Calculated properties

* Zr$_4$PTe$_4$ (C2/m, #12): r²SCAN+rVV10 average interband dielectric loss factor ε″ over the 800–2500 nm band 9.1
* In$_4$PtIrSc$_2$ (Amm2, #38): r2SCAN average interband dielectric loss factor ε″ over the 800–2500 nm band 27
* MnCo$_2$Si (P4/mmm, #123): r2SCAN average interband dielectric loss factor ε″ over the 800–2500 nm band 22
* GaZn$_3$Hf$_2$ (Fmmm, #69): r2SCAN average interband dielectric loss factor ε″ over the 800–2500 nm band 24